First-principles data

Within r2SCAN meta-GGA, Sc₂Ir₃Al in P6₃/mmc is found to have a cell volume V (Z = 2) of 195.2 Å³ and a volume per atom of 16.27 Å³. Bi₂Hg₃S₂Cl₈ in C2/m was studied in optB86b-vdW, where its cell volume (Z = 2) equals 803.4 Å³ and its volume per atom equals 26.78 Å³. BeMg₂SeTe₂ in Imm2 was studied in DFT (PBEsol), where its conventional cell volume (Z = 2) equals 322.6 Å³. FeCoNi3 in Cm was studied in r2SCAN meta-GGA, where its unit-cell volume equals 108.3 Å³ and its number of atoms in the cell equals 10. Within r2SCAN meta-GGA, Tl₄PbO₃ in P3m1 is found to have a cell volume of 185.1 Å³, a number of formula units Z of 1 and a volume per atom of 23.14 Å³. Sc₂InN₃ in P3̄m1 was studied in DFT (PBE), where its cell volume V equals 71.85 Å³, its number of atoms in the cell equals 6 and its volume per atom equals 11.97 Å³. CeSeS in Immm was studied in r2SCAN meta-GGA, where its unit cell volume (Z = 4) equals 302.3 Å³. Within PET-OMat-S+D3(BJ) (machine-learned potential), MgHgZn₂Se₂S₂ in Cm is found to have a cell volume V (16 atoms) of 372.4 Å³. Within DFT (PBEsol), CoInSi in P2₁/m is found to have a conventional cell volume of 91.32 Å³ and a number of atoms in the cell of 6. Ba₄Rh₂In₃ in C2/m was studied in r2SCAN meta-GGA, where its conventional cell volume (18 atoms) equals 600.3 Å³ and its volume per atom equals 33.35 Å³. Ba₂PbSnF₈ in P4mm was studied in PBE+D3(BJ), where its unit cell volume (12 atoms) equals 211.8 Å³ and its volume per atom equals 17.65 Å³. Within DFT (PBEsol), LiNaNb₂O₆ in Pmm2 is found to have a volume of the unit cell of 123.9 Å³ and a number of atoms in the cell of 10. Ti₂NbNi₃Cu₃Al₃ in Imm2 was studied in HSE06 hybrid DFT, where its unit cell volume equals 315.3 Å³ and its number of formula units Z equals 2. Hf₂S₃Te in P3m1 was studied in rVV10, where its cell volume equals 148.2 Å³ and its number of formula units Z equals 1. Within SevenNet-0 (machine-learned potential), NaTbO2 in Imma is found to have a unit cell volume (32 atoms) of 440.4 Å³. Hg₂ZnTe₃ in P3m1 was studied in MACE-MPA-0 (machine-learned potential), where its unit-cell volume equals 207.3 Å³, its number of formula units Z equals 1 and its volume per atom equals 34.55 Å³. Within r2SCAN+rVV10, Ca₈As₅S in I4̄ is found to have a cell volume of 689.1 Å³, a number of formula units Z of 2 and a volume per atom of 24.61 Å³. Within r2SCAN meta-GGA, BaPdGe3 in Fmm2 is found to have a unit cell volume (20 atoms) of 436.2 Å³ and a volume per atom of 21.81 Å³. SrPb₃V₂O₈ in Amm2 was studied in SevenNet-0 (machine-learned potential) (remark: doubtful: it relaxed to a cell whose proportions differ from the given one's by over 8%), where its unit cell volume (28 atoms) equals 399.8 Å³. Within r2SCAN+rVV10, Ta8W in I4/mmm is found to have a unit cell volume of 317.0 Å³ and a number of atoms in the cell of 18. PuGa₄ in Imma was studied in r2SCAN meta-GGA, where its unit cell volume (Z = 4) equals 377.2 Å³. tetradymite-type Sb2Te2Se in R-3m was studied in LAK, where its unit cell volume (hexagonal axes) equals 515.4 Å³, its number of atoms in the cell equals 15 and its volume per atom equals 34.36 Å³. Within r2SCAN meta-GGA, InSiSe3 in R-3 is found to have a unit cell volume (hexagonal axes) of 786.3 Å³ and a number of formula units Z of 6. Within r2SCAN meta-GGA, LaRe₄As₁₂ in Im3̄ is found to have a volume of the unit cell of 658.9 Å³, a number of formula units Z of 2 and a volume per atom of 19.38 Å³. Within optB88-vdW, TiCuZnCd in Pmmm is found to have a unit cell volume of 64.40 Å³ and a number of formula units Z of 1. Within r2SCAN+U, YMnInO₅ in Pnma is found to have a unit cell volume (32 atoms) of 379.2 Å³. MnUF₆ in P2₁/m was studied in r2SCAN+U, where its conventional cell volume (16 atoms) equals 197.1 Å³ and its volume per atom equals 12.32 Å³. Within DFT-LDA, SrPbO3 in R-3 is found to have a unit cell volume (hexagonal axes) of 468.6 Å³ and a number of formula units Z of 6. MgCd₄Hg₃S₈ in P3m1 was studied in r2SCAN meta-GGA, where its conventional cell volume equals 404.8 Å³, its number of atoms in the cell equals 16 and its volume per atom equals 25.30 Å³. V₃CuAg in Fmm2 was studied in PET-OMat-S (machine-learned potential), where its volume of the unit cell equals 280.3 Å³, its number of atoms in the cell equals 20 and its volume per atom equals 14.01 Å³. Within SevenNet-l3i5 (machine-learned potential), Sc₄Pt₃ in R3̄m is found to have a cell volume (hexagonal axes) of 425.5 Å³ and a number of atoms in the cell of 21. Within Stillinger-Weber (force field), Hg₂CdSTe₂ in Imm2 is found to have a unit cell volume of 367.0 Å³, a number of formula units Z of 2 and a volume per atom of 30.59 Å³.